When rhombohedral HgZn₄Se₂Te₃ (#160) is calculated with r²SCAN+D4, the volume of the unit cell (hexagonal axes) is 814.4 Å³ and the number of atoms in the cell is 30.
We ran DFT (r2SCAN) on orthorhombic Rb₂GeClIBr₂ (#71) and found that its unit cell volume (14 atoms) is 529.5 Å³.
We ran DFT-LDA on InSc3N4 (Imm2) and found that its cell volume is 212.3 Å³ and its number of formula units Z is 2.
We ran B3LYP on Ca3ZnZr4(AsO4)8 (I-42m) and found that its cell volume V (Z = 2) is 1191 Å³.
When trigonal Li₇Si₂ (#164) is calculated with DFT (PBE), the unit cell volume (Z = 1) is 132.2 Å³.
We ran DFT-LDA on AlBAs2 (P-4m2) and found that its unit cell volume (Z = 2) is 141.0 Å³.
When Pb2ScTaS6 (C2/m) is calculated with PET-OMAD-S (machine-learned potential), the unit-cell volume (20 atoms) is 443.1 Å³.
When Ca2ScWS3O3 (P1) is calculated with hybrid DFT (HSE06), the conventional cell volume (Z = 1) is 173.0 Å³ and the volume per atom is 17.30 Å³.